First-principles data

Formula  Symmetry  Theory  Result
YAl<sub>2</sub>AsSe<sub>6</sub>  No. 1  r2SCAN+rVV10  ρ 4.32 g/cc; energy of cohesion 4.15 eV atom⁻¹
AlSnAsO<sub>6</sub>  No. 149  DFT (r2SCAN)  electron band mass 0.28 m_0
Li<sub>2</sub>AgF<sub>4</sub>  No. 139  DFT (r2SCAN)  V/N 12 Å3/atom
Ru<sub>2</sub>CuNi  No. 156  DFT-PBEsol  wavenumber of the lowest-lying optical phonon at the Brillouin zone centre (negative if imaginary) 104.4 1/cm; phonon resistivity ρ<sub>ph</sub> perpendicular to c at room temperature 14.63 μΩ-cm; ρ<sub>ph</sub>(300 K) along c 17.05 μΩ-cm; electron-phonon coupling strength λ 0.369; electronic mean free path at room temperature 5.453 nm